LiB6C8N6 (Pmm2) was studied in optB86b-vdW, where its volume per atom equals 8.5 Å³/atom. Within r²SCAN, the (10-1) face of ZnLaB5O10 (P21/c) (O termination above O, B (out of BO2), 2 O (out of BO2), O, B, BO, Zn, B and LaO3) is found to have an outward relaxation of surface O atoms relative to the slab center of -1.01 Å. Within r2SCAN+rVV10 with HSE06 band edges, orthorhombic Sc2Se3 (001) on rock-salt NaI (100), fit 2 is found to have a valence band offset of Sc2Se3 with respect to NaI of 1.72 eV and a conduction band offset of Sc2Se3 with respect to NaI of -1.50 eV. Within SOGGA, ZnGeO3 (Amm2) is found to have a compression modulus of 100 GPa. Pd5Sn3 (Cmmm) was studied in r²SCAN, where its ρλ product along the least favorable axis equals 17.8 ×10⁻¹⁶ Ω m². Within r2SCAN with HSE06 band edges, Be on the Zn site (Be(Zn)) in BeZn3Se4 (I-42m) (4d (0, 0.5, 0.25), growth limit minimizing the defect's ΔHf) is found to have a formation energy at the VBM for charge state 0 of 0.09 eV. Nb3Zn (Pm-3m) was studied in r²SCAN, where its main component Vzz of the EFG tensor at Nb equals -0.87 ×10²¹ V/m², its EFG asymmetry parameter η at the Nb site equals 0.00, its Nb quadrupolar coupling constant CQ (absolute value) equals 6.75 MHz, its highest-frequency Nb NQR line equals 1.13 MHz and its main component Vzz of the EFG tensor at Zn equals 0.00 ×10²¹ V/m². Within HSE06, Na3BiCd2O6 (C2/m) is found to have a computed band gap Eg of 2.36 eV.